{"formula": "Cu6Sn5 alloyed with Ni at 1 of 12 Cu positions and Ga at 3 of 10 Sn positions", "xc": "DFT (r2SCAN)", "volume change on forming from the elements [%]": -6.09, "heat of formation [eV/atom]": -0.0758, "energy above competing phases [eV/atom]": 0.0318}
{"formula": "Pt3In7 with iron occupying 2 out of 6 platinum sites", "xc": "DFT (r2SCAN)", "volume change on forming from the elements [%]": -5.81, "heat of formation [eV/atom]": -0.3134, "energy above competing phases [eV/atom]": 0.0514}
{"formula": "Cu9In4 alloyed with Pt at 4 of 36 Cu positions and Al at 6 of 16 In positions", "xc": "DFT (r2SCAN)", "volume change on forming from the elements [%]": -7.21, "heat of formation [eV/atom]": -0.203, "energy above competing phases [eV/atom]": 0.035}
{"formula": "Ag3In with copper occupying 7 out of 15 silver sites", "xc": "DFT (r2SCAN)", "volume change on forming from the elements [%]": -7.09, "heat of formation [eV/atom]": 0.0127, "energy above competing phases [eV/atom]": 0.054}
{"formula": "Cu3Al with platinum occupying 9 out of 18 copper sites", "xc": "DFT (r2SCAN)", "remark": "it fails the test of stability", "volume change on forming from the elements [%]": -4.17, "heat of formation [eV/atom]": -0.633, "energy above competing phases [eV/atom]": 0.0011}
{"formula": "CuSn with lead occupying 2 out of 10 tin sites", "xc": "DFT (r2SCAN)", "volume change on forming from the elements [%]": -4.25, "heat of formation [eV/atom]": -0.00859, "energy above competing phases [eV/atom]": 0.033}
{"formula": "AuSn2 alloyed with Zn at 2 of 8 Au positions and Al at 5 of 16 Sn positions", "xc": "DFT (r2SCAN)", "remark": "it fails the test of stability", "volume change on forming from the elements [%]": 4.35, "heat of formation [eV/atom]": -0.0942, "energy above competing phases [eV/atom]": 0.1374}
{"formula": "Cu10Sn3 with indium occupying 3 out of 6 tin sites", "xc": "DFT (r2SCAN)", "volume change on forming from the elements [%]": -8.24, "heat of formation [eV/atom]": -0.0131, "energy above competing phases [eV/atom]": 0.0136}
{"formula": "Ni3Sn4 with iron occupying 4 out of 9 nickel sites", "xc": "DFT (r2SCAN)", "volume change on forming from the elements [%]": -10.26, "heat of formation [eV/atom]": -0.1131, "energy above competing phases [eV/atom]": 0.0230}
{"formula": "PtAl with Ag on 4 of 12 Pt sites and In on 6 of 12 Al sites", "xc": "DFT (r2SCAN)", "remark": "it fails the test of stability", "volume change on forming from the elements [%]": -8.15, "heat of formation [eV/atom]": -0.585, "energy above competing phases [eV/atom]": 0.15}
{"formula": "bulk Cu4Al", "xc": "DFT (r2SCAN)", "volume change on forming from the elements [%]": -1.20, "heat of formation [kJ/mol]": -60.0, "energy above competing phases [kJ/mol]": 18.0, "Young's modulus [GPa]": 146, "bulk modulus [GPa]": 145, "shear modulus [GPa]": 55}
{"formula": "CuGa2 alloyed with Pt at 1 of 7 Cu positions and Sb at 3 of 14 Ga positions", "xc": "DFT (r2SCAN)", "remark": "it fails the test of stability", "volume change on forming from the elements [%]": -6.98, "heat of formation [eV/atom]": -0.0523, "energy above competing phases [eV/atom]": 0.16}
{"formula": "FeSn with gallium occupying 1 out of 12 tin sites", "xc": "DFT (r2SCAN)", "volume change on forming from the elements [%]": -6.72, "heat of formation [eV/atom]": -0.00149, "energy above competing phases [eV/atom]": 0.020}
{"formula": "Pd5Bi2 with indium occupying 2 out of 8 bismuth sites", "xc": "DFT (r2SCAN)", "volume change on forming from the elements [%]": -13.62, "heat of formation [eV/atom]": -0.3265, "energy above competing phases [eV/atom]": 0.0121}
{"formula": "bulk PdSn3", "xc": "DFT (r2SCAN)", "volume change on forming from the elements [%]": -5.93, "heat of formation [kJ/mol]": -115.96, "energy above competing phases [kJ/mol]": 5.44, "Young's modulus [GPa]": 82.800, "bulk modulus [GPa]": 73.3, "shear modulus [GPa]": 31.5}
{"formula": "bulk Au2Al", "xc": "DFT (r2SCAN)", "volume change on forming from the elements [%]": -3.06, "heat of formation [kJ/mol]": -92.1, "energy above competing phases [kJ/mol]": -3.0, "Young's modulus [GPa]": 103, "bulk modulus [GPa]": 137, "shear modulus [GPa]": 37}
{"formula": "Pt2Sn3 with indium occupying 6 out of 12 tin sites", "xc": "DFT (r2SCAN)", "volume change on forming from the elements [%]": -3.66, "heat of formation [eV/atom]": -0.5910, "energy above competing phases [eV/atom]": 0.0304}
{"formula": "CoSn3 with Fe on 3 of 8 Co sites and Al on 7 of 24 Sn sites", "xc": "DFT (r2SCAN)", "remark": "it fails the test of stability", "volume change on forming from the elements [%]": -4.23, "heat of formation [eV/atom]": -0.0410, "energy above competing phases [eV/atom]": 0.16}
{"formula": "CuGa2 with aluminum occupying 3 out of 14 gallium sites", "xc": "DFT (r2SCAN)", "volume change on forming from the elements [%]": -5.98, "heat of formation [eV/atom]": -0.0916, "energy above competing phases [eV/atom]": 0.021}
{"formula": "Cu6Sn5 alloyed with Ag at 2 of 12 Cu positions and Ga at 1 of 10 Sn positions", "xc": "DFT (r2SCAN)", "volume change on forming from the elements [%]": -4.59, "heat of formation [eV/atom]": -0.0200, "energy above competing phases [eV/atom]": 0.035}
{"formula": "AgIn alloyed with Cu at 4 of 10 Ag positions and Ga at 3 of 10 In positions", "xc": "DFT (r2SCAN)", "remark": "it fails the test of stability", "volume change on forming from the elements [%]": -4.87, "heat of formation [eV/atom]": 0.0317, "energy above competing phases [eV/atom]": 0.099}
{"formula": "PtIn", "xc": "DFT (r2SCAN)", "volume change on forming from the elements [%]": -9.27, "heat of formation [kJ/mol]": -110.2, "energy above competing phases [kJ/mol]": 4.0}
{"formula": "bulk Pt3Sb2", "xc": "DFT (r2SCAN)", "volume change on forming from the elements [%]": -11.52, "heat of formation [kJ/mol]": -183.15, "energy above competing phases [kJ/mol]": -17.50, "Young's modulus [GPa]": 73.800, "bulk modulus [GPa]": 149.4, "shear modulus [GPa]": 26.0}
{"formula": "PdSn with In on 2 of 12 Sn sites", "xc": "DFT (r2SCAN)", "volume change on forming from the elements [%]": -8.36, "heat of formation [eV/atom]": -0.576, "energy above competing phases [eV/atom]": -0.0010}
{"formula": "PdIn alloyed with Pt at 2 of 10 Pd positions and Sn at 3 of 10 In positions", "xc": "DFT (r2SCAN)", "remark": "it fails the test of stability", "volume change on forming from the elements [%]": -14.5, "heat of formation [eV/atom]": -0.507, "energy above competing phases [eV/atom]": 0.086}
{"formula": "Cu5Sn4 with platinum occupying 7 out of 15 copper sites", "xc": "DFT (r2SCAN)", "volume change on forming from the elements [%]": -7.04, "heat of formation [eV/atom]": -0.358, "energy above competing phases [eV/atom]": 0.034}
{"formula": "AuSn alloyed with Pd at 3 of 10 Au positions and Pb at 2 of 10 Sn positions", "xc": "DFT (r2SCAN)", "volume change on forming from the elements [%]": -0.351, "heat of formation [eV/atom]": -0.283, "energy above competing phases [eV/atom]": 0.00059}
{"formula": "bulk AuGa", "xc": "DFT (r2SCAN)", "volume change on forming from the elements [%]": -3.50, "heat of formation [kJ/mol]": -42.14, "energy above competing phases [kJ/mol]": -7.26, "Young's modulus [GPa]": 80.900, "bulk modulus [GPa]": 102.2, "shear modulus [GPa]": 29.6}
{"formula": "Cu9Al4 alloyed with Zn at 18 of 36 Cu positions and In at 2 of 16 Al positions", "xc": "DFT (r2SCAN)", "remark": "it fails the test of stability", "volume change on forming from the elements [%]": -2.78, "heat of formation [eV/atom]": -0.0756, "energy above competing phases [eV/atom]": 0.0777}
{"formula": "AuSn4", "xc": "DFT (r2SCAN)", "volume change on forming from the elements [%]": -0.19, "heat of formation [kJ/mol]": -34.60, "energy above competing phases [kJ/mol]": 15.00, "Young's modulus [GPa]": 40.300, "bulk modulus [GPa]": 60.8, "shear modulus [GPa]": 14.5}
{"formula": "Cu10Sb3", "xc": "DFT (r2SCAN)", "volume change on forming from the elements [%]": -11.7, "heat of formation [kJ/mol]": 108.0, "energy above competing phases [kJ/mol]": 108}
{"formula": "PdSn4 alloyed with Ag at 2 of 4 Pd positions and Ga at 2 of 16 Sn positions", "xc": "DFT (r2SCAN)", "volume change on forming from the elements [%]": -1.66, "heat of formation [eV/atom]": -0.0879, "energy above competing phases [eV/atom]": 0.0466}